DFT results

- monoclinic Sr2MgMoO6 (strontium magnesium molybdate) (space group P21/c, #14), temp. 600 K: r²SCAN lattice thermal conductivity κL 1.7 W/mK, phonon thermal conductivity of the isotopically pure crystal 1.7 W/mK, lattice contribution to the thermal conductivity with 100 nm grains 1.6 W/mK, phonon thermal diffusivity 0.54 mm²/s, heat capacity at constant volume (Cv) 3.14 MJ/(m³ K), anharmonic phonon line width in % of frequency (heat-capacity-weighted average) 7.2
- orthorhombic MnBaF5 (space group P212121, #19): r2SCAN+U density ρ 4.79 g cm⁻³, signed distance to the hull of all other phases (positive above) -27 meV/atom
- orthorhombic ZnCa2P2 (space group Cmc21, #36), negative charge carriers (e⁻): HSE06 + SOC Seebeck coefficient α for a doping density of 1e+18/cm³ at 300 K -408 uV/K, Seebeck coefficient α for a doping density of 1e+19/cm³ at 300 K -218 uV/K, Seebeck coefficient α for a doping density of 1e+20/cm³ at 300 K -72 uV/K, Seebeck coefficient α for a doping density of 1e+21/cm³ at 300 K -40 uV/K
- tetragonal FeMnNbSc (space group P42/mmc, #131), ε_biax = +4.5% in the (001) plane, all other strains zero: LDA (VWN) net magnetization 0.13 μB/atom
- tetragonal NbRhO4 (space group I41md, #109): r²SCAN powder d_eff 43.3 pm/V, maximum SHG coefficient d for parallel pump and harmonic polarizations 51.5 pm/V, Miller's ratio 0.098 pm/V
- rock-salt HfN (space group Fm-3m), +1.8% shear strain between [001] and [110]: PET-OMAD-S (machine-learned potential) ΔE vs. the undeformed cell 1.411 meV/atom, tangential stress 2.179 GPa
- tetragonal CdBeGe2As4 (space group I-4, #82): r²SCAN electron polaron coupling constant α 0.088, polaron binding energy E_pol (electron) 2.8 meV, electron effective mass including polaronic renormalisation 0.22 mₑ, Fröhlich coupling constant α for holes 0.101, Eb (hole polaron) 3.2 meV, polaron effective mass mp* (holes) 0.27 mₑ
- bodieite (Bi2SO10Te2), negative charge carriers (e⁻): r2SCAN + SOC maximum power factor divided by relaxation time at 300 K 7.6 ×10¹⁰ W/(m K² s), maximum power factor divided by relaxation time at 600 K 9.9 ×10¹⁰ W/(m K² s), maximum power factor divided by relaxation time at 900 K 10 ×10¹⁰ W/(m K² s)
- beta-gallium(III) oxide (space group C2/m, #12), complex of an In-for-Ga substitution and a missing O atom: PBE0 (2+/0) level relative to the valence band maximum 2.98 eV
- rhombohedral ZnCuSe2 (space group R3m, #160): r²SCAN (remark: metallic, and in good metals electrons carry most of the heat) Pugh's ductility index (B/G) 3.14, longitudinal sound velocity 4.22 km/s, transverse wave speed cT 1.99 km/s, mean acoustic wave velocity 2.24 km/s, θ_Debye 241 K, minimum lattice thermal conductivity κ_min 0.59 W/mK
- rhombohedral zinc metastannate (11-20)/cubic aluminum phosphide (110): r2SCAN+rVV10 with HSE06 band edges VBM of ZnSnO3 relative to AlP -1.62 eV, CBM of ZnSnO3 relative to AlP -0.74 eV
- monoclinic PdZnAgF6 (space group C2/c, #15): r²SCAN energy above the convex hull 53 meV/atom, atomization energy per atom 3.29 eV per atom, density ρ 5.16 g cm⁻³
- C15 Al2Sc(111) surface, terminated by Sc over Al: r²SCAN E_vac − EF 3.58 eV
- monoclinic NiV2O10P2 (space group P21/c, #14): r2SCAN+U F_vib(50 K) 90 meV/atom, F_vib(100 K) 89 meV/atom, F_vib(200 K) 83 meV/atom, F_vib(298 K) 70 meV/atom, F_vib(600 K) 0.0 meV/atom, F_vib(1000 K) -145 meV/atom
- tetragonal Cs2BrIF2 (space group I4mm, #107): HSE06 a 4.367 angstrom, c-axis length 21.48 angstrom, density ρ 4.139 g cm⁻³, mean NN distance 2.646 angstrom, avg. NN distance (I) 2.330 angstrom
- triclinic MnTa3P6O24 (space group P1, #1): r2SCAN+U single-crystal elastic constant C24 3.4 GPa, single-crystal elastic constant C25 2.6 GPa, single-crystal elastic constant C26 11.8 GPa, single-crystal elastic constant C34 0.5 GPa, single-crystal elastic constant C35 -0.1 GPa, single-crystal elastic constant C36 0.6 GPa